compound, space group, method, remark, result
Cu₄Ni₅Co, P4/mmm, MS1, another spin order may be lower, total magnetic moment per formula unit 4.26 μB
NbCrN₂, P4/mmm, DFT-PBEsol, another spin order may be lower, magnetic moment 2.28 μB per formula unit
InAuCs₂Cl₆, I4/mmm, r²SCAN+rVV10, -, total magnetic moment 0.00 μB per formula unit
Hf₃Si₂, P4/mbm, DFT-r2SCAN, -, net magnetic moment per f.u. 0.00 μB
La2FeSiO6, P4/mmm, DFT-PBEsol, another spin order may be lower, total magnetic moment 2.72 μB per formula unit
FeCoB2, P1, DFT-r2SCAN, doubtful; another spin order may be lower, net moment 1.03 μB/formula unit
VMgSe₂, C2/m, WC+U, -, total magnetization 0.00 μB per formula unit
Fe₂MnSi, R3̄m, DFT-PBE, doubtful, magnetic moment 0.00 μB/formula unit
AlSc₃, Pm3̄m, DFT-PBE, -, total magnetic moment 0.00 μB per formula unit
BaTi2GaO6, Cm, DFT-HSE06, another spin order may be lower, net magnetic moment 1.0 μB/formula unit
SnAl₂ZnN₄, P4̄2m, DFT-r2SCAN, -, total magnetic moment 0.00 μB/formula unit
Tm₄BS₃, Cmmm, DFT-r2SCAN, 4f moments left out, magnetic moment 0.00 μB per formula unit